At the DFT-r2SCAN level, hexagonal calcium lanthanum nickel antimonide CaLaNi2Sb2 (#194) shows a unit cell volume (12 atoms) of 279.6 Å³. According to DFT-r2SCAN, Cs2V2TeSSe4 (P1) has a unit cell volume (10 atoms) of 323.0 Å³ and a volume per atom of 32.30 Å³. At the DFT-r2SCAN level, MgAg2Cu (I4/mmm) shows a unit cell volume of 127.8 Å³ and a number of formula units Z of 2. According to HISS, tetragonal intermetallic Al3Mo2Cu (#123) has a unit cell volume of 88.63 Å³ and a number of atoms in the cell of 6. At the DFT-r2SCAN level, rhombohedral SnMnAgTlI6 (#146) shows a unit cell volume (hexagonal axes, Z = 3) of 1143 Å³. At the DFT (LDA) level, cubic intermetallic Pd3Al (#221) shows a unit cell volume (4 atoms) of 55.67 Å³ and a volume per atom of 13.92 Å³. According to r2SCAN+D3(BJ), orthorhombic C2H2N2S (#62) has a unit cell volume (Z = 4) of 391.2 Å³. At the DFT-r2SCAN level, CaScZrIr2 (I-4m2) shows a unit cell volume of 219.7 Å³ and a number of atoms in the cell of 10. According to r2SCAN+rVV10, cubic rubidium chromium fluoride Rb3CrF6 (#225) has a unit cell volume of 720.5 Å³ and a number of atoms in the cell of 40. According to DFT-PBEsol, tetragonal intermetallic Fe2PtNi9 (#123) has a unit cell volume (12 atoms) of 131.5 Å³ and a volume per atom of 10.96 Å³. According to DFT-r2SCAN, orthorhombic hafnium zinc nitride Hf3ZnN (#63) has a unit cell volume (Z = 4) of 326.0 Å³ and a volume per atom of 16.30 Å³. At the DFT-PBE level, InAlO3 (Imma) shows a unit cell volume of 206.1 Å³, a number of formula units Z of 4 and a volume per atom of 10.31 Å³. According to HSE06+D3, rhombohedral sodium palladium oxide NaPd2O3 (#166) has a unit cell volume (hexagonal axes) of 501.5 Å³ and a number of atoms in the cell of 36. According to DFT-r2SCAN, V8MoGe (P2/m) has a unit cell volume of 135.6 Å³ and a number of formula units Z of 1. At the r2SCAN+rVV10 level, YCoAl2 (Cmcm) shows a unit cell volume of 280.2 Å³ and a number of formula units Z of 4. At the PET-OMat-S (machine-learned potential) level, cubic intermetallic CoRu7 (#225) shows a unit cell volume (Z = 4) of 429.9 Å³ and a volume per atom of 13.43 Å³. According to r2SCAN+rVV10, cubic BaZrO3 (Pm-3m) has a unit cell volume (Z = 1) of 73.75 Å³. According to PET-MAD-S 1.6 (machine-learned potential), tetragonal intermetallic TaVMoRu (#99) has a unit cell volume (4 atoms) of 60.41 Å³. According to DFT-PBE, orthorhombic niobium oxide Nb2O5 (#55) has a unit cell volume of 246.7 Å³ and a number of formula units Z of 2. At the DFT-PBEsol level, tetragonal intermetallic TiZr2 (#139) (remark: doubtful: it relaxed to a cell whose proportions differ from the given one's by over 8%) shows a unit cell volume (Z = 2) of 122.5 Å³ and a volume per atom of 20.42 Å³. According to DFT-r2SCAN, rhombohedral Bi3O3S (#148) has a unit cell volume (hexagonal axes, 42 atoms) of 847.6 Å³ and a volume per atom of 20.18 Å³. According to DFT-HSE06, orthorhombic lead zinc oxide Pb2ZnO3 (#36) has a unit cell volume of 464.2 Å³ and a number of formula units Z of 4. At the MACE-MPA-0 (machine-learned potential) level, monoclinic potassium lithium iodide K2Li3I5 (#12) shows a unit cell volume of 721.8 Å³ and a number of formula units Z of 2. According to DFT-r2SCAN, orthorhombic intermetallic Pd5Pt6Zn (#71) has a unit cell volume (24 atoms) of 358.6 Å³ and a volume per atom of 14.94 Å³. At the WC level, tetragonal gold gallium selenide AuGaSe2 (#122) shows a unit cell volume of 391.6 Å³ and a number of formula units Z of 4. According to DFT-PBEsol, trigonal yttrium aluminum germanide YAl2Ge2 (#164) has a unit cell volume (5 atoms) of 102.1 Å³ and a volume per atom of 20.43 Å³. At the MACE-MPA-0 (machine-learned potential) level, tetragonal intermetallic RuPt (#129) shows a unit cell volume of 59.23 Å³ and a number of formula units Z of 2. At the r2SCAN+U level, orthorhombic strontium manganese oxide Sr4Mn3O10 (#64) shows a unit cell volume of 856.1 Å³ and a number of formula units Z of 4. According to DFT-r2SCAN, GaCr2C MAX phase has a unit cell volume of 87.07 Å³ and a number of atoms in the cell of 8. According to MS0, tetragonal SrSiN2 (#122) has a unit cell volume (16 atoms) of 211.1 Å³. According to MACE-MPA-0 (machine-learned potential), trigonal Sr3GeSe (#156) has a unit cell volume of 180.0 Å³, a number of formula units Z of 1 and a volume per atom of 35.99 Å³. At the DFT-HSE06 level, tetragonal cerium platinum silicide CePtSi (#109) shows a unit cell volume of 242.1 Å³ and a number of formula units Z of 4.